HSE06 + SOC gives rhombohedral ordered Cd$_{0.2}$Zn$_{0.8}$Se [R3m] a undoped conductivity over relaxation time (900 K) of 5.6e-05 ×10¹⁸ per Ω m s. r²SCAN + SOC predicts that tetragonal AgGa$_{5}$Se$_{4}$S$_{4}$ [P$\bar{4}$2m] (remark: The undoped crystal's own electrons and holes change the coefficient by 10 μV/K or more up to 10¹⁸ per cm³ at 900 K, and the second set's often at heavier doping and lower temperature too. Those values hang on the gap, and on giving electrons and holes the same relaxation time. r2SCAN usually makes a gap too narrow. HSE06 gives these bands a gap of 1.49 eV) has a undoped conductivity over relaxation time (600 K) of 0.00084 ×10¹⁸ per Ω m s and a undoped conductivity over relaxation time (900 K) of 0.029 ×10¹⁸ per Ω m s. HSE06 + SOC predicts that Bi3O2S3 [I4/mmm] has a undoped conductivity over relaxation time (300 K) of 0.0062 ×10¹⁸ per Ω m s, a undoped conductivity over relaxation time (600 K) of 0.46 ×10¹⁸ per Ω m s and a undoped conductivity over relaxation time (900 K) of 2.3 ×10¹⁸ per Ω m s. r²SCAN + SOC predicts that triclinic Tl$_{2}$GeS$_{3}$ [P$\bar{1}$] has a undoped conductivity over relaxation time (best conducting, 900 K) of 0.00033 ×10¹⁸ per Ω m s, a undoped conductivity over relaxation time (second, 900 K) of 0.00030 ×10¹⁸ per Ω m s and a undoped conductivity over relaxation time (third, 900 K) of 0.00018 ×10¹⁸ per Ω m s. r²SCAN + SOC predicts that tetragonal LaIr$_{4}$B$_{4}$ [P4$_{2}$/n] (remark: The undoped crystal's own electrons and holes change the coefficient by 10 μV/K or more up to 10²¹ per cm³ at 300 K, up to 10²¹ at 600 K and up to 10²¹ at 900 K, and the second set's often at heavier doping and lower temperature too. Those values, of which some even have their sign reversed, hang on the overlap, and on giving electrons and holes the same relaxation time. r2SCAN can close a real gap. HSE06 gives these bands no gap) has a undoped conductivity over relaxation time (300 K) of 93 ×10¹⁸ per Ω m s, a undoped conductivity over relaxation time (600 K) of 91 ×10¹⁸ per Ω m s and a undoped conductivity over relaxation time (900 K) of 92 ×10¹⁸ per Ω m s. HSE06 + SOC gives orthorhombic SrYCuTeS$_{2}$ [Cmcm] a undoped conductivity over relaxation time (a, 900 K) of 0.0028 ×10¹⁸ per Ω m s, a undoped conductivity over relaxation time (b, 900 K) of 0.00023 ×10¹⁸ per Ω m s and a undoped conductivity over relaxation time (c, 900 K) of 0.00079 ×10¹⁸ per Ω m s. r²SCAN + SOC gives tetragonal Pt$_{5}$TlAs [P4/mmm] (remark: The undoped crystal's own electrons and holes change the coefficient by 10 μV/K or more up to 10²⁰ per cm³ at 300 K, up to 10²¹ at 600 K and up to 10²¹ at 900 K, and the second set's often at heavier doping and lower temperature too. Those values, of which some even have their sign reversed, hang on the overlap, and on giving electrons and holes the same relaxation time. r2SCAN can close a real gap. HSE06 gives these bands no gap) a undoped conductivity over relaxation time (a, 300 K) of 130 ×10¹⁸ per Ω m s, a undoped conductivity over relaxation time (a, 600 K) of 140 ×10¹⁸ per Ω m s, a undoped conductivity over relaxation time (a, 900 K) of 140 ×10¹⁸ per Ω m s, a undoped conductivity over relaxation time (c, 300 K) of 210 ×10¹⁸ per Ω m s, a undoped conductivity over relaxation time (c, 600 K) of 210 ×10¹⁸ per Ω m s and a undoped conductivity over relaxation time (c, 900 K) of 210 ×10¹⁸ per Ω m s. r²SCAN + SOC predicts that orthorhombic CaAu$_{2}$SnS$_{4}$ [I222] has a undoped conductivity over relaxation time (a, 900 K) of 0.0010 ×10¹⁸ per Ω m s, a undoped conductivity over relaxation time (b, 900 K) of 0.0015 ×10¹⁸ per Ω m s and a undoped conductivity over relaxation time (c, 900 K) of 0.00087 ×10¹⁸ per Ω m s. r²SCAN + SOC predicts that trigonal AgScTe$_{2}$ [P$\bar{3}$m1] (remark: The undoped crystal's own electrons and holes change the coefficient by 10 μV/K or more up to 10¹⁸ per cm³ at 300 K, up to 10¹⁹ at 600 K and up to 10²⁰ at 900 K, and the second set's often at heavier doping and lower temperature too. Those values hang on the gap, and on giving electrons and holes the same relaxation time. r2SCAN usually makes a gap too narrow. HSE06 gives these bands a gap of 0.52 eV) has a undoped conductivity over relaxation time (a, 300 K) of 0.13 ×10¹⁸ per Ω m s, a undoped conductivity over relaxation time (a, 600 K) of 1.4 ×10¹⁸ per Ω m s, a undoped conductivity over relaxation time (a, 900 K) of 3.9 ×10¹⁸ per Ω m s, a undoped conductivity over relaxation time (c, 300 K) of 0.042 ×10¹⁸ per Ω m s, a undoped conductivity over relaxation time (c, 600 K) of 0.44 ×10¹⁸ per Ω m s and a undoped conductivity over relaxation time (c, 900 K) of 1.3 ×10¹⁸ per Ω m s. r²SCAN + SOC predicts that TaCl4 [C2/m] (remark: The undoped crystal's own electrons and holes change the coefficient by 10 μV/K or more up to 10¹⁹ per cm³ at 900 K, and the second set's often at heavier doping and lower temperature too. Those values, of which some even have their sign reversed, hang on the gap, and on giving electrons and holes the same relaxation time. r2SCAN usually makes a gap too narrow. HSE06 gives these bands a gap of 2.09 eV; The holes are so heavy that they may hop rather than move in bands, which the calculation assumes) has a undoped conductivity over relaxation time (best conducting, 900 K) of 0.0034 ×10¹⁸ per Ω m s, a undoped conductivity over relaxation time (second, 900 K) of 0.0024 ×10¹⁸ per Ω m s and a undoped conductivity over relaxation time (third, 900 K) of 0.0010 ×10¹⁸ per Ω m s. r²SCAN + SOC gives rhombohedral Ag$_{3}$SeO$_{3}$F$_{3}$ [R3] (remark: The undoped crystal's own electrons and holes change the coefficient by 10 μV/K or more up to 10²¹ per cm³ at 300 K, up to 10²¹ at 600 K and up to 10²¹ at 900 K, and the second set's often at heavier doping and lower temperature too. Those values, of which some even have their sign reversed, hang on the overlap, and on giving electrons and holes the same relaxation time. r2SCAN can close a real gap. HSE06 gives these bands a gap of 0.95 eV; The holes are so heavy that they may hop rather than move in bands, which the calculation assumes) a undoped conductivity over relaxation time (300 K) of 5.2 ×10¹⁸ per Ω m s, a undoped conductivity over relaxation time (600 K) of 9.4 ×10¹⁸ per Ω m s and a undoped conductivity over relaxation time (900 K) of 14 ×10¹⁸ per Ω m s. r²SCAN + SOC predicts that 3R-AgRhO$_{2}$ (remark: The undoped crystal's own electrons and holes change the coefficient by 10 μV/K or more up to 10¹⁸ per cm³ at 600 K and up to 10¹⁹ at 900 K, and the second set's often at heavier doping and lower temperature too. Those values, of which some even have their sign reversed, hang on the gap, and on giving electrons and holes the same relaxation time. r2SCAN usually makes a gap too narrow. HSE06 gives these bands a gap of 2.12 eV) has a undoped conductivity over relaxation time (600 K) of 0.0081 ×10¹⁸ per Ω m s and a undoped conductivity over relaxation time (900 K) of 0.23 ×10¹⁸ per Ω m s. r²SCAN + SOC predicts that hexagonal diamond Si (remark: The undoped crystal's own electrons and holes change the coefficient by 10 μV/K or more up to 10¹⁸ per cm³ at 600 K and up to 10¹⁹ at 900 K, and the second set's often at heavier doping and lower temperature too. Those values, of which some even have their sign reversed, hang on the gap, and on giving electrons and holes the same relaxation time. r2SCAN usually makes a gap too narrow. HSE06 gives these bands a gap of 0.95 eV) has a undoped conductivity over relaxation time (a, 300 K) of 3.3e-05 ×10¹⁸ per Ω m s, a undoped conductivity over relaxation time (a, 600 K) of 0.033 ×10¹⁸ per Ω m s, a undoped conductivity over relaxation time (a, 900 K) of 0.44 ×10¹⁸ per Ω m s, a undoped conductivity over relaxation time (c, 300 K) of 1.2e-05 ×10¹⁸ per Ω m s, a undoped conductivity over relaxation time (c, 600 K) of 0.011 ×10¹⁸ per Ω m s and a undoped conductivity over relaxation time (c, 900 K) of 0.15 ×10¹⁸ per Ω m s. HSE06 + SOC gives rhombohedral NaZn$_{4}$As$_{3}$ [R$\bar{3}$m] a undoped conductivity over relaxation time (600 K) of 0.013 ×10¹⁸ per Ω m s and a undoped conductivity over relaxation time (900 K) of 0.21 ×10¹⁸ per Ω m s. r²SCAN + SOC predicts that cubic ordered InAs$_{0.875}$P$_{0.125}$ [F$\bar{4}$3m] (remark: The undoped crystal's own electrons and holes change the coefficient by 10 μV/K or more up to 10¹⁸ per cm³ at 300 K, up to 10¹⁹ at 600 K and up to 10¹⁹ at 900 K, and the second set's often at heavier doping and lower temperature too. Those values, of which some even have their sign reversed, hang on the gap, and on giving electrons and holes the same relaxation time. r2SCAN usually makes a gap too narrow. HSE06 gives these bands a gap of 0.47 eV) has a undoped conductivity over relaxation time (300 K) of 0.051 ×10¹⁸ per Ω m s, a undoped conductivity over relaxation time (600 K) of 0.45 ×10¹⁸ per Ω m s and a undoped conductivity over relaxation time (900 K) of 1.2 ×10¹⁸ per Ω m s. HSE06 + SOC predicts that tetragonal SrAlGeF [P4/nmm] has a undoped conductivity over relaxation time (a, 300 K) of 22 ×10¹⁸ per Ω m s, a undoped conductivity over relaxation time (a, 600 K) of 31 ×10¹⁸ per Ω m s and a undoped conductivity over relaxation time (a, 900 K) of 39 ×10¹⁸ per Ω m s. HSE06 + SOC gives Ag2In2TeS3 [C2] a undoped conductivity over relaxation time (best conducting, 900 K) of 0.0020 ×10¹⁸ per Ω m s, a undoped conductivity over relaxation time (second, 900 K) of 0.0019 ×10¹⁸ per Ω m s and a undoped conductivity over relaxation time (third, 900 K) of 0.0018 ×10¹⁸ per Ω m s. HSE06 + SOC gives BaCaSn [Pnma] a undoped conductivity over relaxation time (a, 300 K) of 2.7e-05 ×10¹⁸ per Ω m s, a undoped conductivity over relaxation time (a, 600 K) of 0.016 ×10¹⁸ per Ω m s, a undoped conductivity over relaxation time (a, 900 K) of 0.17 ×10¹⁸ per Ω m s, a undoped conductivity over relaxation time (b, 300 K) of 7e-05 ×10¹⁸ per Ω m s, a undoped conductivity over relaxation time (b, 600 K) of 0.048 ×10¹⁸ per Ω m s and a undoped conductivity over relaxation time (b, 900 K) of 0.51 ×10¹⁸ per Ω m s. r²SCAN + SOC predicts that monoclinic Sc$_{3}$OsC$_{4}$ [C2/m] (remark: The undoped crystal's own electrons and holes change the coefficient by 10 μV/K or more up to 10²¹ per cm³ at 300 K, up to 10²¹ at 600 K and up to 10²¹ at 900 K, and the second set's often at heavier doping and lower temperature too. Those values hang on the overlap, and on giving electrons and holes the same relaxation time. r2SCAN can close a real gap. HSE06 gives these bands no gap) has a undoped conductivity over relaxation time (300 K) of 140 ×10¹⁸ per Ω m s, a undoped conductivity over relaxation time (600 K) of 140 ×10¹⁸ per Ω m s and a undoped conductivity over relaxation time (900 K) of 140 ×10¹⁸ per Ω m s. r²SCAN + SOC predicts that ZrSe2 [R-3m] (remark: The undoped crystal's own electrons and holes change the coefficient by 10 μV/K or more up to 10¹⁹ per cm³ at 600 K and up to 10¹⁹ at 900 K, and the second set's often at heavier doping and lower temperature too. Those values, of which some even have their sign reversed, hang on the gap, and on giving electrons and holes the same relaxation time. r2SCAN usually makes a gap too narrow. HSE06 gives these bands a gap of 0.71 eV) has a undoped conductivity over relaxation time (a, 300 K) of 0.0012 ×10¹⁸ per Ω m s, a undoped conductivity over relaxation time (a, 600 K) of 0.18 ×10¹⁸ per Ω m s, a undoped conductivity over relaxation time (a, 900 K) of 1.3 ×10¹⁸ per Ω m s, a undoped conductivity over relaxation time (c, 300 K) of 0.00031 ×10¹⁸ per Ω m s, a undoped conductivity over relaxation time (c, 600 K) of 0.070 ×10¹⁸ per Ω m s and a undoped conductivity over relaxation time (c, 900 K) of 0.56 ×10¹⁸ per Ω m s. r²SCAN + SOC gives B2 IrAl [Pm-3m] (remark: The undoped crystal's own electrons and holes change the coefficient by 10 μV/K or more up to 10²¹ per cm³ at 300 K, up to 10²¹ at 600 K and up to 10²¹ at 900 K, and the second set's often at heavier doping and lower temperature too. Those values, of which some even have their sign reversed, hang on the overlap, and on giving electrons and holes the same relaxation time. HSE06 gives these bands no gap) a undoped conductivity over relaxation time (300 K) of 320 ×10¹⁸ per Ω m s, a undoped conductivity over relaxation time (600 K) of 320 ×10¹⁸ per Ω m s and a undoped conductivity over relaxation time (900 K) of 330 ×10¹⁸ per Ω m s. r²SCAN + SOC gives orthorhombic ZrNiGe [Pnma] (remark: The undoped crystal's own electrons and holes change the coefficient by 10 μV/K or more up to 10²¹ per cm³ at 300 K, up to 10²¹ at 600 K and up to 10²¹ at 900 K, and the second set's often at heavier doping and lower temperature too. Those values, of which some even have their sign reversed, hang on the overlap, and on giving electrons and holes the same relaxation time. HSE06 gives these bands no gap) a undoped conductivity over relaxation time (300 K) of 28 ×10¹⁸ per Ω m s, a undoped conductivity over relaxation time (600 K) of 34 ×10¹⁸ per Ω m s and a undoped conductivity over relaxation time (900 K) of 42 ×10¹⁸ per Ω m s. r²SCAN + SOC gives rhombohedral CdIn$_{4}$As$_{4}$S [R3m] (remark: The undoped crystal's own electrons and holes change the coefficient by 10 μV/K or more up to 10¹⁸ per cm³ at 300 K, up to 10¹⁹ at 600 K and up to 10²⁰ at 900 K, and the second set's often at heavier doping and lower temperature too. Those values, of which some even have their sign reversed, hang on the gap, and on giving electrons and holes the same relaxation time. r2SCAN usually makes a gap too narrow. HSE06 gives these bands a gap of 0.39 eV) a undoped conductivity over relaxation time (300 K) of 0.12 ×10¹⁸ per Ω m s, a undoped conductivity over relaxation time (600 K) of 0.61 ×10¹⁸ per Ω m s and a undoped conductivity over relaxation time (900 K) of 1.3 ×10¹⁸ per Ω m s. r²SCAN + SOC gives rhombohedral Y$_{3}$Ag$_{3}$TiS$_{8}$ [R$\bar{3}$m] (remark: The undoped crystal's own electrons and holes change the coefficient by 10 μV/K or more up to 10¹⁹ per cm³ at 900 K, and the second set's often at heavier doping and lower temperature too. Those values hang on the gap, and on giving electrons and holes the same relaxation time. r2SCAN usually makes a gap too narrow. HSE06 gives these bands a gap of 1.70 eV) a undoped conductivity over relaxation time (600 K) of 0.0045 ×10¹⁸ per Ω m s and a undoped conductivity over relaxation time (900 K) of 0.13 ×10¹⁸ per Ω m s. HSE06 + SOC predicts that tetragonal OsAl$_{2}$ [I4/mmm] has a undoped conductivity over relaxation time (600 K) of 0.00050 ×10¹⁸ per Ω m s and a undoped conductivity over relaxation time (900 K) of 0.029 ×10¹⁸ per Ω m s. r²SCAN + SOC gives rhombohedral As$_{2}$TeSe$_{2}$ [R$\bar{3}$m] (remark: The undoped crystal's own electrons and holes change the coefficient by 10 μV/K or more up to 10¹⁹ per cm³ at 600 K and up to 10²⁰ at 900 K, and the second set's often at heavier doping and lower temperature too. Those values, of which some even have their sign reversed, hang on the gap, and on giving electrons and holes the same relaxation time. r2SCAN usually makes a gap too narrow. HSE06 gives these bands a gap of 0.52 eV) a undoped conductivity over relaxation time (300 K) of 0.011 ×10¹⁸ per Ω m s, a undoped conductivity over relaxation time (600 K) of 0.63 ×10¹⁸ per Ω m s and a undoped conductivity over relaxation time (900 K) of 3.1 ×10¹⁸ per Ω m s. r²SCAN + SOC gives InGa2As3 [Cc] (remark: The undoped crystal's own electrons and holes change the coefficient by 10 μV/K or more up to 10¹⁸ per cm³ at 900 K, and the second set's often at heavier doping and lower temperature too. Those values hang on the gap, and on giving electrons and holes the same relaxation time. r2SCAN usually makes a gap too narrow. HSE06 gives these bands a gap of 0.91 eV) a undoped conductivity over relaxation time (third, 300 K) of 1.9e-05 ×10¹⁸ per Ω m s, a undoped conductivity over relaxation time (third, 600 K) of 0.013 ×10¹⁸ per Ω m s and a undoped conductivity over relaxation time (third, 900 K) of 0.14 ×10¹⁸ per Ω m s. r²SCAN + SOC predicts that CuAlGeTe4 [I-4] (remark: The undoped crystal's own electrons and holes change the coefficient by 10 μV/K or more up to 10¹⁸ per cm³ at 300 K, up to 10¹⁹ at 600 K and up to 10²⁰ at 900 K, and the second set's often at heavier doping and lower temperature too. Those values hang on the gap, and on giving electrons and holes the same relaxation time. r2SCAN usually makes a gap too narrow. HSE06 gives these bands a gap of 0.56 eV) has a undoped conductivity over relaxation time (a, 300 K) of 0.037 ×10¹⁸ per Ω m s, a undoped conductivity over relaxation time (a, 600 K) of 0.47 ×10¹⁸ per Ω m s, a undoped conductivity over relaxation time (a, 900 K) of 1.6 ×10¹⁸ per Ω m s, a undoped conductivity over relaxation time (c, 300 K) of 0.033 ×10¹⁸ per Ω m s, a undoped conductivity over relaxation time (c, 600 K) of 0.51 ×10¹⁸ per Ω m s and a undoped conductivity over relaxation time (c, 900 K) of 1.7 ×10¹⁸ per Ω m s. r²SCAN + SOC gives bismuthinite (Bi$_{2}$S$_{3}$) (remark: The undoped crystal's own electrons and holes change the coefficient by 10 μV/K or more up to 10¹⁸ per cm³ at 900 K, and the second set's often at heavier doping and lower temperature too. Those values hang on the gap, and on giving electrons and holes the same relaxation time. r2SCAN usually makes a gap too narrow) a undoped conductivity over relaxation time (a, 600 K) of 0.00012 ×10¹⁸ per Ω m s, a undoped conductivity over relaxation time (a, 900 K) of 0.0072 ×10¹⁸ per Ω m s, a undoped conductivity over relaxation time (b, 600 K) of 0.00015 ×10¹⁸ per Ω m s, a undoped conductivity over relaxation time (b, 900 K) of 0.011 ×10¹⁸ per Ω m s, a undoped conductivity over relaxation time (c, 600 K) of 9.7e-05 ×10¹⁸ per Ω m s and a undoped conductivity over relaxation time (c, 900 K) of 0.0067 ×10¹⁸ per Ω m s. r²SCAN + SOC gives Ir3DyB2 [#191] (remark: The undoped crystal's own electrons and holes change the coefficient by 10 μV/K or more up to 10²¹ per cm³ at 300 K, up to 10²¹ at 600 K and up to 10²¹ at 900 K, and the second set's often at heavier doping and lower temperature too. Those values, of which some even have their sign reversed, hang on the overlap, and on giving electrons and holes the same relaxation time. r2SCAN can close a real gap. In the DFT code and without spin-orbit coupling, HSE06 gives these bands no gap) a undoped conductivity over relaxation time (300 K) of 350 ×10¹⁸ per Ω m s, a undoped conductivity over relaxation time (600 K) of 360 ×10¹⁸ per Ω m s and a undoped conductivity over relaxation time (900 K) of 360 ×10¹⁸ per Ω m s. r²SCAN + SOC predicts that cubic Sm$_{3}$GaC [Pm$\bar{3}$m] (remark: The undoped crystal's own electrons and holes change the coefficient by 10 μV/K or more up to 10²⁰ per cm³ at 300 K, up to 10²¹ at 600 K and up to 10²¹ at 900 K, and the second set's often at heavier doping and lower temperature too. Those values hang on the overlap, and on giving electrons and holes the same relaxation time. r2SCAN can close a real gap) has a undoped conductivity over relaxation time (300 K) of 27 ×10¹⁸ per Ω m s, a undoped conductivity over relaxation time (600 K) of 39 ×10¹⁸ per Ω m s and a undoped conductivity over relaxation time (900 K) of 52 ×10¹⁸ per Ω m s. r²SCAN + SOC predicts that orthorhombic CdC$_{10}$N$_{2}$H$_{8}$I$_{2}$ [Cmmm] has a undoped conductivity over relaxation time (900 K) of 0.00019 ×10¹⁸ per Ω m s.